Computed values

Q: What does r2SCAN+U give for the potassium iron protactinium oxide KFePaO5 in C2/c?
A: The distance to the convex hull is 148 meV atom⁻¹, the crystallographic density Dx is 5.05 g/cm³ and the E_form (SOC) is -2.562 eV per atom.